Calculated properties

Task: estimate the r2SCAN result for Ba1 Pd1 Sn6 (space group P4/mmm).
Answer: absorption of a small sphere in water (400 to 700 nm) 12 μm²/μm³ and absorption of a small sphere in water (700 to 1350 nm) 4.3 μm²/μm³

Q: What does r2SCAN give for Pd3 Se2 Tl2 (space group R-3m)?
A: The absorption of a small sphere in water (400 to 700 nm) is 17 μm²/μm³ and the absorption of a small sphere in water (700 to 1350 nm) is 8.1 μm²/μm³.

Task: estimate the r2SCAN result for Hf3 Pt3 Zn2 (space group P63/mcm).
Answer: absorption of a small sphere in water (400 to 700 nm) 16 μm²/μm³ and absorption of a small sphere in water (700 to 1350 nm) 4.3 μm²/μm³

Q: What does r2SCAN give for Ca3 Ni1 Zn1 (space group C2/m)?
A: The absorption of a small sphere in water (400 to 700 nm) is 32 μm²/μm³ and the absorption of a small sphere in water (700 to 1350 nm) is 5.5 μm²/μm³.

Q: What does r2SCAN give for Al1 Au6 Sc5 (space group Immm)?
A: The absorption of a small sphere in water (400 to 700 nm) is 23 μm²/μm³ and the absorption of a small sphere in water (700 to 1350 nm) is 7.1 μm²/μm³.

Task: estimate the r2SCAN result for Pd2PtSn (space group P4/mmm).
Answer: absorption of a small sphere in water (400 to 700 nm) 12 μm²/μm³ and absorption of a small sphere in water (700 to 1350 nm) 2.2 μm²/μm³

Task: estimate the r2SCAN result for Au1 In4 Pt1 Y2 (space group Amm2).
Answer: absorption of a small sphere in water (400 to 700 nm) 14 μm²/μm³ and absorption of a small sphere in water (700 to 1350 nm) 3.9 μm²/μm³

Task: estimate the r2SCAN result for ordered RhIn0.75Ga0.25 (space group P4/mmm).
Answer: absorption of a small sphere in water (400 to 700 nm) 19 μm²/μm³ and absorption of a small sphere in water (700 to 1350 nm) 6.3 μm²/μm³

Task: estimate the r²SCAN+rVV10 result for As1 La4 Se1 Te2 (space group P2/m).
Answer: absorption of a small sphere in water (400 to 700 nm) 11 μm²/μm³ and absorption of a small sphere in water (700 to 1350 nm) 23 μm²/μm³

Task: estimate the r2SCAN result for LaNiAl2 (space group Cmcm).
Answer: absorption of a small sphere in water (400 to 700 nm) 18 μm²/μm³ and absorption of a small sphere in water (700 to 1350 nm) 5.2 μm²/μm³

Q: What does r2SCAN give for C1 Zn1 Zr3 (space group Cmmm)?
A: The absorption of a small sphere in water (400 to 700 nm) is 17 μm²/μm³ and the absorption of a small sphere in water (700 to 1350 nm) is 5.1 μm²/μm³.

Task: estimate the r2SCAN result for Ba3 O7 Rh2 (space group I4/mmm).
Answer: absorption of a small sphere in water (400 to 700 nm) 18 μm²/μm³ and absorption of a small sphere in water (700 to 1350 nm) 14 μm²/μm³

Q: What does r2SCAN give for Au3 Mg4 Zn1 (space group P4/mmm)?
A: The absorption of a small sphere in water (400 to 700 nm) is 6.7 μm²/μm³ and the absorption of a small sphere in water (700 to 1350 nm) is 1.6 μm²/μm³.

Task: estimate the r2SCAN result for Ca5 Mg1 Ni4 (space group C2/m).
Answer: absorption of a small sphere in water (400 to 700 nm) 28 μm²/μm³ and absorption of a small sphere in water (700 to 1350 nm) 8.4 μm²/μm³

Task: estimate the r2SCAN result for As2 Co1 Ni1 (space group P-3m1).
Answer: absorption of a small sphere in water (400 to 700 nm) 21 μm²/μm³ and absorption of a small sphere in water (700 to 1350 nm) 5.4 μm²/μm³

Task: estimate the r2SCAN result for Al1 Au2 Ba1 Zn1 (space group I-4m2).
Answer: absorption of a small sphere in water (400 to 700 nm) 20 μm²/μm³ and absorption of a small sphere in water (700 to 1350 nm) 5.1 μm²/μm³

Q: What does r2SCAN give for In2 Nb2 Rh3 (space group R-3m)?
A: The absorption of a small sphere in water (400 to 700 nm) is 8.9 μm²/μm³ and the absorption of a small sphere in water (700 to 1350 nm) is 4.4 μm²/μm³.

Q: What does r2SCAN give for LaRh4In (space group F-43m)?
A: The absorption of a small sphere in water (400 to 700 nm) is 16 μm²/μm³ and the absorption of a small sphere in water (700 to 1350 nm) is 3.8 μm²/μm³.

Q: What does r²SCAN+rVV10 give for Se1 Ta1 (space group R-3m)?
A: The absorption of a small sphere in water (400 to 700 nm) is 8.9 μm²/μm³ and the absorption of a small sphere in water (700 to 1350 nm) is 2.3 μm²/μm³.

Task: estimate the r2SCAN result for Cu4 Pd1 (space group P42/m).
Answer: absorption of a small sphere in water (400 to 700 nm) 22 μm²/μm³ and absorption of a small sphere in water (700 to 1350 nm) 4.1 μm²/μm³

Task: estimate the r2SCAN result for Au3 Pd3 Pt2 (space group Immm).
Answer: absorption of a small sphere in water (400 to 700 nm) 18 μm²/μm³ and absorption of a small sphere in water (700 to 1350 nm) 3.6 μm²/μm³

Task: estimate the r2SCAN result for Ag1 B1 Pd4 (space group Immm).
Answer: absorption of a small sphere in water (400 to 700 nm) 19 μm²/μm³ and absorption of a small sphere in water (700 to 1350 nm) 4.4 μm²/μm³

Q: What does r2SCAN give for Cu1 Pd1 Sb2 Sr1 (space group I-4m2)?
A: The absorption of a small sphere in water (400 to 700 nm) is 17 μm²/μm³ and the absorption of a small sphere in water (700 to 1350 nm) is 8.7 μm²/μm³.

Q: What does r2SCAN give for C2 Ga1 Hf4 Sn1 (space group P-6m2)?
A: The absorption of a small sphere in water (400 to 700 nm) is 15 μm²/μm³ and the absorption of a small sphere in water (700 to 1350 nm) is 5.3 μm²/μm³.

Task: estimate the r2SCAN result for Ca1 Ge1 Si1 (space group R-3m).
Answer: absorption of a small sphere in water (400 to 700 nm) 8.1 μm²/μm³ and absorption of a small sphere in water (700 to 1350 nm) 1.9 μm²/μm³

Q: What does r2SCAN give for Ir2 Mg1 Nb1 (space group P4/mmm)?
A: The absorption of a small sphere in water (400 to 700 nm) is 14 μm²/μm³ and the absorption of a small sphere in water (700 to 1350 nm) is 5.4 μm²/μm³.

Task: estimate the r2SCAN result for Rh2FeSb (space group I4/mmm).
Answer: absorption of a small sphere in water (400 to 700 nm) 12 μm²/μm³ and absorption of a small sphere in water (700 to 1350 nm) 6.1 μm²/μm³

Q: What does r2SCAN give for Ba1 Ga2 Si2 Sr2 (space group Immm)?
A: The absorption of a small sphere in water (400 to 700 nm) is 12 μm²/μm³ and the absorption of a small sphere in water (700 to 1350 nm) is 4.3 μm²/μm³.

Task: estimate the r2SCAN result for V5MnRu4 (space group P4/mmm).
Answer: absorption of a small sphere in water (400 to 700 nm) 7.9 μm²/μm³ and absorption of a small sphere in water (700 to 1350 nm) 4.3 μm²/μm³

Q: What does r2SCAN give for Mg2Co3Sn (space group R-3m)?
A: The absorption of a small sphere in water (400 to 700 nm) is 18 μm²/μm³ and the absorption of a small sphere in water (700 to 1350 nm) is 5.2 μm²/μm³.

Task: estimate the r2SCAN result for Cu1 Ir1 Mg1 Zr1 (space group F-43m).
Answer: absorption of a small sphere in water (400 to 700 nm) 13 μm²/μm³ and absorption of a small sphere in water (700 to 1350 nm) 8.0 μm²/μm³

Task: estimate the r2SCAN result for Ag1 Au3 Cu4 (space group I4/mmm).
Answer: absorption of a small sphere in water (400 to 700 nm) 31 μm²/μm³ and absorption of a small sphere in water (700 to 1350 nm) 1.1 μm²/μm³